Simulation summary

WTiS4 in Imma
functional: PBEsol
cell volume (Z = 4): 422.8 Å³
volume per atom: 17.62 Å³